DFT results

4H-silicon carbide / HSE06 / calculated lowest direct bandgap: 4.37 eV; vs lab value: SiC (cubic, F-43m): smallest direct gap 6.0 eV (300 K)
CdLuCsTe3 [Cmcm] / HSE06 / static k value: 12.4
Fe2Ta2O7 [C2/m] / r2SCAN+U / magnetic moment per atom: 0.00 μB per atom
Fe74Ga5P21 metallic glass (at.%) / r2SCAN (remark: a learned potential made the glass) / mass density (ρ): 7.12 g cm⁻³
HfTa4Nb3 [P4/mmm] / r2SCAN / average net Bader charge per Hf atom: 0.85 e / average net Bader charge per Ta atom: -0.26 e / average net Bader charge per Nb atom: 0.06 e
Cu2LaRa2TlO7 [Pmm2] / r2SCAN+U / Cu-site μ_spin magnitude (incl. SOC): 0.57 μB
K4CoMo4O15 [P-1] / r2SCAN+U / average net Bader charge per K atom: 0.88 e / average net Bader charge per Co atom: 1.49 e / average net Bader charge per Mo atom: 2.76 e / average net Bader charge per O atom: -1.07 e
Y6C2I7 [C2/m] / r2SCAN+rVV10 / EFG Vzz (C): -0.57 ×10²¹ V/m² / (Vxx − Vyy)/Vzz at the C site: 0.48
Sr6CaHfB6O18 [R-3] / r2SCAN shifted to the HSE06 gap / ordinary-ray index of refraction at a wavelength of 589 nm: 1.73 / refractive index along the c axis at 589 nm: 1.74
CaTlTeI [R3m] / r2SCAN+rVV10 / E(VB) − E(VB−1): 0.42 eV
wurtz-stannite CdLi2GeO4 / r2SCAN / NN Ge–O separation: 1.76 Å / NN Li–O separation: 1.94 Å / NN Cd–O separation: 2.17 Å
PtCoLa2C [P4/mmm] / r2SCAN / bulk modulus: 101 GPa
TiRhPdAl [I-4m2] / r2SCAN / bulk resistivity times mean free path along the axis where the product is largest: 43.3 ×10⁻¹⁶ Ω m²
ordered Sn0.5Ge0.5S [Pmc21] / r2SCAN+rVV10 and r2SCAN / average LO phonon energy: 31 meV
GaNaSi3O8 [P-1] / r2SCAN / Ga 4s orbital occupancy per atom: 0.5 / normalized first moment of the occupied Ga 4s projected density of states about the VBM: -5.86 eV / Ga 4p orbital occupancy per atom: 0.8 / normalized first moment of the occupied Ga 4p projected density of states about the VBM: -3.42 eV / Si 3p orbital occupancy per atom: 0.9 / normalized first moment of the occupied Si 3p projected density of states about the VBM: -4.39 eV
AuPd2Mg2 [Cmc21] / r2SCAN / imaginary part of the dielectric constant due to interband transitions at 0.5 eV: 112 / imaginary part of the dielectric constant due to interband transitions at 0.75 eV: 67 / imaginary part of the dielectric constant due to interband transitions at 1 eV: 38 / imaginary part of the dielectric constant due to interband transitions at 1.25 eV: 22 / imaginary part of the dielectric constant due to interband transitions at 1.5 eV: 17 / imaginary part of the dielectric constant due to interband transitions at 2 eV: 11